Calculated properties

According to PBE+U, CdI2-type VCl2 has a unit cell volume (Z = 1) of 78.72 Å³. At the DFT-LDA level, trigonal Sn2Si4C3Ge3 in P3m1, No. 156 shows a volume of the conventional unit cell of 200.7 Å³ and a number of atoms in the cell of 12.